First-principles data

MS2 run on MnSO4 (space group Cmcm) (remark: in its own antiferromagnetic order) finished: magnetic moment = 0.00 μB/atom
r²SCAN+rVV10 run on K3LaU2Te6 (space group C2/m) finished: magnetic moment = 0.00 μB/atom
r2SCAN run on Fe4Ni3 (space group P6/mmm) finished: magnetic moment = 1.93 μB/atom
r2SCAN run on Ba2Sr2Cu3CoO12 (space group Pm) finished: magnetic moment = 0.20 μB/atom